Simulation summary

- Mn2AlC (P63/mmc): r²SCAN shear modulus of elasticity 110 GPa, Young's modulus (Y) 271 GPa
- Ba3BPS7 (Pnma): r2SCAN+rVV10 shifted to the HSE06 gap static refractive index n(0) 2.17, high-frequency relative permittivity 4.73, refractive index at 589 nm 2.26, birefringence in the long-wavelength limit 0.094, refractive-index anisotropy at 589 nm 0.109, Abbe's number 20
- chalcopyrite CuGaTe2 (I-42d), Ga on Cu's site: r2SCAN+rVV10 with HSE06 band edges (remark: further charges may be stable) E_ZPL (hole capture, initial charge +1) 0.88 eV, reorganisation energy λ for hole capture by a centre of charge +1 0.25 eV, avg. phonon energy (h⁺ capture at q = +1) 16 meV, Huang–Rhys factor S (lower bound, hole capture, q = +1) 15.6, classical NMP hole-capture barrier (initial charge state +1) 0.41 eV, luminescence peak if a centre of charge +1 captures a hole radiatively 0.64 eV
- Ba3MgTa2O9 (P-3m1), Fe on Mg's site, in the growth that favours it most: r2SCAN with HSE06 band edges (remark: further charges may be stable) formation energy E_f of the defect with charge +2 for a Fermi level at the top of the valence band -4.01 eV, formation energy E_f of the defect with charge +1 for a Fermi level at the top of the valence band -2.99 eV, formation energy E_f of the defect with charge -1 for a Fermi level at the top of the valence band 4.50 eV
- ZrTa2Nb3 (P4/mmm): r²SCAN electric field gradient (EFG) V_zz at zirconium nuclei -5.06 ×10²¹ V/m², zirconium electric field gradient (EFG) asymmetry parameter 0.00, Zr quadrupolar coupling magnitude 21.5 MHz, highest Zr NQR frequency 6.45 MHz, electric field gradient (EFG) V_zz at tantalum nuclei 5.24 ×10²¹ V/m², tantalum electric field gradient (EFG) asymmetry parameter 0.00
- Nb3S5 (P1), hole carriers: r2SCAN + SOC (remark: The undoped crystal's own electrons and holes change the coefficient by 10 μV/K or more up to 10²⁰ per cm³ at 300 K, up to 10²⁰ at 600 K and up to 10²⁰ at 900 K, and the second set's often at heavier doping and lower temperature too. Those values hang on the overlap, and on giving electrons and holes the same relaxation time. r2SCAN can close a real gap. HSE06 gives these bands no gap) S (600 K, doping 1e+18 cm⁻³) 65 μV/K, S (600 K, doping 1e+19 cm⁻³) 65 μV/K, S (600 K, doping 1e+20 cm⁻³) 71 μV/K, S (600 K, doping 1e+21 cm⁻³) 41 μV/K
- SnS2 (I41/amd): HSEsol calculated maximum gap around the Fermi energy 2.027 eV, calculated gap between the highest occupied and lowest unoccupied levels 2.027 eV; vs lab value: SnS2 (P-3m1): band gap = 2.21 eV (single crystal, grown by chemical vapor transport)
- GaVO2 (C2/m): r2SCAN+U number of electrons in occupied 2p states per O atom 5.0, E_F-referenced center of mass of the occupied O 2p partial DOS -5.30 eV
- trigonal MgI2(0001) grown on cubic GaAs(111)A, coincidence cell 2: r2SCAN+rVV10 with HSE06 band edges VBO (MgI2 − GaAs) -2.49 eV, CBO (MgI2 − GaAs) 0.338 eV
- Sc3NiPd2Al3 (P-62m): r²SCAN electric field gradient (EFG) V_zz at scandium nuclei 0.88 ×10²¹ V/m², scandium electric field gradient (EFG) asymmetry parameter 0.87, Sc quadrupolar coupling magnitude 4.67 MHz, highest Sc NQR frequency 0.919 MHz, electric field gradient (EFG) V_zz at nickel nuclei 2.59 ×10²¹ V/m², nickel electric field gradient (EFG) asymmetry parameter 0.00
- PZT 50/50 (R3m), vacant oxygen site (Va(O)), Wyckoff 9b, (x, y, z) = (0.17, 0.83, 0.29): r2SCAN with HSE06 band edges (remark: further charges may be stable) ε(0/2+) − E_v 2.82 eV, E_c − ε(0/2+) 1.06 eV
- cubic NaCl(100) deposited on cubic AgCl(100): r2SCAN+rVV10 work of separation per unit area 0.631 J m-2, shortest distance across the interface 2.77 Å, interface dipole barrier -0.618 eV